Simulation summary

Crystal; Space group; Theory; Energy above hull (E_hull) [meV per atom]; E_coh [eV per atom]; Crystal density [g/cm^3]
triclinic Ca₆Al₃Si₈N₁₈; P1; r2SCAN meta-GGA; 87; 5.57; 3.20